DFT results

r2SCAN+U predicts that NiFe2(PO4)2 [No. 14] has an elastic constant C44 of 59.5 GPa, an elastic constant C55 of 41.7 GPa, an elastic constant C66 of 40.5 GPa, an elastic constant C15 of -25.2 GPa, an elastic constant C25 of -13.8 GPa and an elastic constant C35 of -13.0 GPa.

r2SCAN predicts that BaCo2Ga5 [No. 71] has an elastic constant C11 of 147 GPa, an elastic constant C12 of 41.5 GPa, an elastic constant C13 of 10.6 GPa, an elastic constant C22 of 147 GPa, an elastic constant C23 of 40.2 GPa and an elastic constant C33 of 87.4 GPa.

r2SCAN gives LiO3 [Imm2] an elastic constant C11 of 59.5 GPa, an elastic constant C12 of 15.4 GPa, an elastic constant C13 of 19.6 GPa, an elastic constant C22 of 179 GPa, an elastic constant C23 of 30.6 GPa and an elastic constant C33 of 71.6 GPa.

r2SCAN+U predicts that Ba9Ca3La4Fe8O30 [No. 1] has an elastic constant C45 of 1.8 GPa, an elastic constant C46 of 0.2 GPa and an elastic constant C56 of -1.4 GPa.

r2SCAN gives Nb2NiSi2 [No. 71] an elastic constant C44 of 163 GPa, an elastic constant C55 of 123 GPa and an elastic constant C66 of 147 GPa.

r2SCAN+rVV10 gives MgMnSe2 [No. 33] an elastic constant C11 of 72.9 GPa, an elastic constant C12 of 44.2 GPa, an elastic constant C13 of 39.6 GPa, an elastic constant C22 of 73.8 GPa, an elastic constant C23 of 39.5 GPa and an elastic constant C33 of 80.4 GPa.

r2SCAN+U predicts that Mg4Mo3O12 [Pnma] has an elastic constant C44 of 42.7 GPa, an elastic constant C55 of 57.9 GPa and an elastic constant C66 of 43.3 GPa.

r2SCAN gives FeCo2PdN [No. 123] an elastic constant C11 of 389 GPa, an elastic constant C12 of 129 GPa, an elastic constant C13 of 133 GPa, an elastic constant C33 of 340 GPa, an elastic constant C44 of 80.2 GPa and an elastic constant C66 of 96.6 GPa.